Computed values

Q: What does r2SCAN+rVV10 give for Rb2Mg3Br8 (space group C2/m)?
A: The electrons per atom (filled shells, Rb 4p) is 6.0, the band centre from the valence band top (filled shells, Rb 4p) is -9.18 eV, the electrons per atom (filled shells, Br 4p) is 5.7 and the band centre from the valence band top (filled shells, Br 4p) is -1.31 eV.

Q: What does r2SCAN give for DyFe4Ge2 (space group P4_2/mnm)?
A: The electrons per atom (filled shells, Dy 5d) is 2.4, the band centre from the Fermi level (filled shells, Dy 5d) is -2.47 eV, the electrons per atom (filled shells, Fe 3d) is 6.7, the band centre from the Fermi level (filled shells, Fe 3d) is -2.70 eV, the electrons per atom (filled shells, Ge 4s) is 1.4 and the band centre from the Fermi level (filled shells, Ge 4s) is -9.44 eV.

Task: estimate the r2SCAN+rVV10 result for CaNi4Bi12 (space group Im-3).
Answer: electrons per atom (filled shells, Ni 3d) 8.9, band centre from the Fermi level (filled shells, Ni 3d) -2.10 eV, electrons per atom (filled shells, Bi 6s) 1.9, band centre from the Fermi level (filled shells, Bi 6s) -11.10 eV, electrons per atom (filled shells, Bi 6p) 3.3 and band centre from the Fermi level (filled shells, Bi 6p) -3.05 eV

Q: What does r2SCAN give for Ni2ZnB (space group C2/m)?
A: The electrons per atom (filled shells, Ni 3d) is 8.9, the band centre from the Fermi level (filled shells, Ni 3d) is -2.41 eV, the electrons per atom (filled shells, Zn 3d) is 10, the band centre from the Fermi level (filled shells, Zn 3d) is -7.62 eV, the electrons per atom (filled shells, B 2p) is 2.8 and the band centre from the Fermi level (filled shells, B 2p) is -5.42 eV.

Q: What does r2SCAN give for Pt2AuZn (space group P4/mmm)?
A: The electrons per atom (filled shells, Pt 5d) is 9.2, the band centre from the Fermi level (filled shells, Pt 5d) is -2.83 eV, the electrons per atom (filled shells, Au 5d) is 9.7, the band centre from the Fermi level (filled shells, Au 5d) is -4.14 eV, the electrons per atom (filled shells, Zn 3d) is 10 and the band centre from the Fermi level (filled shells, Zn 3d) is -7.14 eV.

Task: estimate the r2SCAN+U+rVV10 result for TlMnInBr6 (space group P-31c).
Answer: electrons per atom (filled shells, Tl 6s) 2.0, band centre from the valence band top (filled shells, Tl 6s) -3.47 eV, electrons per atom (filled shells, Tl 6p) 0.8, electrons per atom (filled shells, Mn 3d) 5.2, band centre from the valence band top (filled shells, Mn 3d) -3.32 eV and electrons per atom (filled shells, In 5s) 0.9

Task: estimate the r2SCAN result for KMgPO4 (space group P2_1/c).
Answer: electrons per atom (filled shells, K 3p) 6.0, band centre from the valence band top (filled shells, K 3p) -11.11 eV, electrons per atom (filled shells, P 3p) 1.0, band centre from the valence band top (filled shells, P 3p) -4.53 eV, electrons per atom (filled shells, O 2p) 5.2 and band centre from the valence band top (filled shells, O 2p) -2.26 eV

Q: What does r2SCAN give for BaGaSn (space group P6_3/mmc)?
A: The electrons per atom (filled shells, Sn 5s) is 1.4, the band centre from the Fermi level (filled shells, Sn 5s) is -7.51 eV, the electrons per atom (filled shells, Sn 5p) is 3.2 and the band centre from the Fermi level (filled shells, Sn 5p) is -2.36 eV.

Q: What does r2SCAN give for La4NSeS2 (space group P2/m)?
A: The electrons per atom (filled shells, Se 4p) is 4.4, the band centre from the Fermi level (filled shells, Se 4p) is -4.35 eV, the electrons per atom (filled shells, S 3p) is 4.5 and the band centre from the Fermi level (filled shells, S 3p) is -4.32 eV.

Q: What does r2SCAN give for LuFeB4 (space group Pbam)?
A: The electrons per atom (filled shells, Lu 5d) is 2.2, the band centre from the Fermi level (filled shells, Lu 5d) is -4.72 eV, the electrons per atom (filled shells, Lu 4f) is 14, the band centre from the Fermi level (filled shells, Lu 4f) is -4.44 eV, the electrons per atom (filled shells, Fe 3d) is 6.7 and the band centre from the Fermi level (filled shells, Fe 3d) is -2.61 eV.

Q: What does r2SCAN+rVV10 give for BaSrSeF2 (space group P4mm)?
A: The electrons per atom (filled shells, Ba 5p) is 6.0, the band centre from the valence band top (filled shells, Ba 5p) is -12.16 eV, the electrons per atom (filled shells, Se 4p) is 5.4, the band centre from the valence band top (filled shells, Se 4p) is -0.73 eV, the electrons per atom (filled shells, F 2p) is 5.8 and the band centre from the valence band top (filled shells, F 2p) is -4.90 eV.

Q: What does r2SCAN+U give for BiNiNbO5 (space group P-1)?
A: The electrons per atom (filled shells, Nb 4d) is 2.7, the band centre from the valence band top (filled shells, Nb 4d) is -3.60 eV, the electrons per atom (filled shells, O 2p) is 4.9 and the band centre from the valence band top (filled shells, O 2p) is -2.67 eV.